When Ag2HgS2SeSnTe [P1] is calculated with r2SCANh (remark: doubtful: it includes the strain energy of another functional's geometry), the energy of mixing ΔE_mix (reference states: Ag2HgSnS2Se2 and Ag2HgSnS2Te2, both in space group C2) is 2.209 meV/atom.